Simulation summary

crystal & method & ideal work of separation (W$_{sep}$) [J/m2] & closest atomic contact across the interface [Å] & contact potential difference (CPD) [eV] \\
\hline
Mg(0001) (P6$_3$/mmc) deposited on VTc(111) (Pm$\bar{3}$m) & r2SCAN+rVV10 & 2.91 & 2.65 & -0.293 \\